{"compound": "a-Ba2Lu2O5 deposited on GaN", "method": "r²SCAN with hybrid band edges", "remark": "a learned potential made the glass", "valence band offset (barrier for holes from GaN into Ba2Lu2O5) [eV]": -0.058}
{"compound": "Ir3Ag electrode on a-Al2O3", "method": "r²SCAN with HSE06 band edges", "remark": "a learned potential made the glass; doubtful", "barrier height Φ_Bp [eV]": 3.89}
{"compound": "largely disordered BaIr electrode on a-Al2O3, with 2 O/nm² at the interface", "method": "r²SCAN with HSE06 band edges", "remark": "a learned potential made the glass; doubtful", "barrier height Φ_Bp [eV]": 5.004}
{"compound": "tetragonal TiAl(101)/rhombohedral BiAlO3(11-20)", "method": "r²SCAN+rVV10 with HSE06 band edges", "remark": "this method failed a lab check: a barrier's change between two metals on one substrate", "barrier height Φ_Bp [eV]": 2.86}
{"compound": "FeRu electrode on a-ZrO2", "method": "r²SCAN with HSE06 band edges", "remark": "a learned potential made the glass; doubtful", "barrier height Φ_Bp [eV]": 3.471}
{"compound": "Im-3m Nb(100) on C2/c BiVO4(010)", "method": "r²SCAN+rVV10 with HSE06 band edges", "remark": "this method failed a lab check: a barrier's change between two metals on one substrate", "barrier height Φ_Bp [eV]": 2.50}
{"compound": "a-Al0.8Sc0.2O1.29N0.14 deposited on GaN", "method": "r²SCAN with hybrid band edges", "remark": "a learned potential made the glass", "valence band offset (barrier for holes from GaN into Al0.8Sc0.2O1.29N0.14) [eV]": 0.708}
{"compound": "a-Si0.9Al0.1O1.67N0.19 deposited on 4H-SiC", "method": "r²SCAN with hybrid band edges", "remark": "a learned potential made the glass", "valence band offset (barrier for holes from 4H-SiC into Si0.9Al0.1O1.67N0.19) [eV]": 2.224}